Q: What does r2SCAN give for amorphous Fe54Co24B22 (remark: a learned potential made the glass)?
A: The phonon contribution to the entropy at 300 K is 2.96 k_B per atom and the phonon zero-point energy is 50.3 meV/atom.

Task: estimate the r2SCAN+rVV10 result for amorphous Ta<sub>17.5</sub>Bi<sub>15.5</sub>O<sub>67</sub> (remark: a learned potential made the glass).
Answer: phonon contribution to the entropy at 300 K 2.92 k_B per atom and phonon zero-point energy 62.0 meV/atom